{"formula": "Fr2S2O7", "sg": "P-1, no. 2", "xc": "r²SCAN", "average Bader charge of Fr [e]": 0.95, "average Bader charge of S [e]": 3.96, "average Bader charge of O [e]": -1.40}